orthorhombic La3IrAu in No. 62 by DFT-r2SCAN → cell volume 593.8 Å³, number of formula units Z 4, volume per atom 29.69 Å³
tetragonal dicopper antimonide (Cu2Sb) in No. 129 by rVV10 → cell volume 103.4 Å³, number of atoms in the cell 6, volume per atom 17.23 Å³
Sr7Ti9P4O16 in P4/mmm by DFT-r2SCAN → unit cell volume (36 atoms) 500.8 Å³
tetragonal FePtNiCu in No. 119 by DFT (LDA) → unit cell volume (Z = 2) 94.06 Å³, volume per atom 11.76 Å³